Calculated properties

Sn3GeSi2 (I-4m2, No. 119), neutral oxygen interstitial defect (O_i), 30-atom cell
functional: r2SCAN
calculated maximum gap around the Fermi energy: 0.459 eV
calculated HOMO-LUMO gap: 0.459 eV

Mn2VBr6 (manganese vanadium bromide) (C2/m, No. 12)
functional: r²SCAN+U+rVV10
zz component of the Mn electric-field-gradient tensor in its principal axis system: 0.30 ×10²¹ V/m²
EFG asymmetry parameter η at the Mn site: 0.10
size of the Mn NMR quadrupolar coupling CQ: 2.36 MHz
highest nuclear quadrupole resonance frequency of manganese: 0.707 MHz
zz component of the V electric-field-gradient tensor in its principal axis system: 0.30 ×10²¹ V/m²
EFG asymmetry parameter η at the V site: 0.07

Zr-Pt-In compound ZrPt4In (Cmcm, No. 63)
functional: r2SCAN
number of electrons in occupied 5p states per In atom: 2.0
occupied In 5p band center relative to the Fermi level: -3.61 eV

CaPd2Ge2 (calcium palladium germanide) (P4/nmm, No. 129)
functional: r2SCAN
ħω_p (intraband, unscreened): 5.33 eV
lowest of the three principal unscreened plasma energies: 3.48 eV
first (lowest) plasmon energy: 13.00 eV
−Re(ε)/Im(ε) at a wavelength of 633 nm: 1.1
solar absorptance of an opaque sample: 30 %
visible transmittance T_vis at a film thickness of 10 nm: 42 %

Ag(110) on an OsAl2(110) substrate, coincidence cell 3
functional: r²SCAN+rVV10 with HSE06 band edges
remark: this method failed a lab check: a barrier's change between two metals on one substrate
φBn: 1.08 eV
φBp: -0.0456 eV

Sc-Ti-Co compound ScTiCo2 (I4/mmm, No. 139)
functional: PET-OMat-S (machine-learned potential)
V/N: 14.2 Å³ per atom

CsAuCl4 (C2/c)
functional: r²SCAN and r²SCAN+rVV10
highest polar LO phonon frequency: 362 cm⁻¹

ordered Mg0.5Zn0.5F2 (Pnc2, No. 30)
functional: r2SCAN
average on-site IFC (Mg): 189 N/m
average on-site IFC (Zn): 181 N/m
average on-site IFC (F): 120 N/m

Fm-3m Al(111) on R-3m RbLaO2(0001)
functional: r²SCAN+rVV10
remark: this method failed a lab check: work of separation
interfacial work of separation: 0.288 J/m2

Rh-Pt-Sn compound Rh2PtSn2 (Cmc21, No. 36)
functional: r2SCAN
ħω_p (intraband, unscreened): 3.10 eV
lowest of the three principal unscreened plasma energies: 2.47 eV
first (lowest) plasmon energy: 18.27 eV
solar absorptance of an opaque sample: 46 %
visible transmittance T_vis at a film thickness of 10 nm: 25 %
spectral width of the hyperbolic regime: 0.00 eV

Na2TiSe3 (sodium titanium selenide) (C2/m, No. 12)
functional: r²SCAN+rVV10
magnetic moment: 0.00 μ_B/atom

Cs2PtF5 (P4/mmm)
functional: PBEsol
V/N: 21.8 Å³ per atom

Ti-Au-In compound Ti2AuIn (P4/mmm, No. 123)
functional: r2SCAN
magnitude of the Ti spin magnetic moment with spin-orbit coupling: 0.87 Bohr magnetons

CoSi2/GaSb(001) interface
functional: r2SCAN
γ_int: 1.53 J/m2

Al2GeS (I-42d, No. 122), (110) surface plane, 5.9 Å film
functional: PBEsol
surface formation energy: 0.74 J/m2

C10H8Hg2N6S4 (C2/c, No. 15)
functional: r²SCAN+rVV10
heat of formation: 0.10 eV atom⁻¹

RbPuCl5 (rubidium plutonium chloride) (C2/c, No. 15)
functional: r²SCAN+rVV10
magnitude of the Pu spin magnetic moment with spin-orbit coupling: 3.64 Bohr magnetons
net μ_spin (SOC): 3.85 μB per formula unit

NpVI6 (neptunium vanadium iodide) (P-31m, No. 162)
functional: HSE06
magnitude of the largest Np magnetic moment within atomic spheres: 3.25 Bohr magnetons
magnitude of the largest V magnetic moment within atomic spheres: 2.60 Bohr magnetons

Ca2AgSi3 (Fmmm), Pt substituting for Ag, 1 in 4
functional: HSE06
substitution energy E_sub: -2.19 eV

Nb4H3S8 (P-6m2, No. 187)
functional: r²SCAN+rVV10
heat of formation: -1.04 eV atom⁻¹

RaPbSi2O6 (Cmcm)
functional: r2SCAN
largest phonon frequency in the Brillouin zone: 1162 cm⁻¹
highest long-wavelength LO phonon frequency ωLO: 1162 cm⁻¹
mean vibrational frequency: 414 cm⁻¹
equivalent Debye temperature for the first phonon frequency moment: 795 K
width of the widest forbidden frequency range between phonon bands: 112 cm⁻¹
zero-point energy: 77.1 meV/atom

Pd-Au-In compound PdAuIn2 (P-3m1, No. 164)
functional: r2SCAN
size of the In NMR quadrupolar coupling CQ: 182 MHz
highest nuclear quadrupole resonance frequency of indium: 30.3 MHz

La3Ti2O4N3 (I-4m2)
functional: r2SCAN
band gap pressure coefficient: -4.3 meV/GPa
calculated V(dE_g/dV): 0.79 eV
calculated direct-gap volume deformation potential aV: 0.79 eV
bulk modulus (K): 185 GPa

Na2InSbCl6 (R3, No. 146)
functional: r²SCAN+rVV10 shifted to the HSE06 gap
energy at which direct absorption first reaches 1 per micrometre: 3.55 eV
calculated absorption onset relative to the band gap: 0.08 eV
energy at which direct absorption first reaches 10 per micrometre: 3.66 eV
α_dir(589 nm): 0.00 per μm
photovoltaic efficiency limit of a 0.5 μm film from direct optical transitions: 1.0 %